When TlCuS₂O₈ (P3̄, trigonal) is calculated with r²SCAN, the volume of the unit cell (12 atoms) is 163.6 Å³ and the volume per atom is 13.63 Å³.